Simulation summary

crystal, space group, case, functional, result
tetragonal CaSn, "P4/mmm, no. 123", -, DFT-r2SCAN, shear modulus 28 GPa; Young's modulus 69 GPa
rhombohedral ordered Sr₀.₅Ca₀.₅SnO₃, "R3, no. 146", -, DFT-HSE06, formation energy -2.26 eV per atom
tetragonal Li₅Mn₃P₄, "P4̄2m, no. 111", "double counting: fixed, kelvin: 600", PBEsol+DMFT at 600 K with a fixed double counting, "magnetic ions' share of the states at the poorer edge of the gap by DMFT, taken as 0 if there is no gap or a wide band sets it 0.0 %"
orthorhombic BNb, "Pnma, no. 62", -, DFT-r2SCAN, formation energy -0.84 eV per atom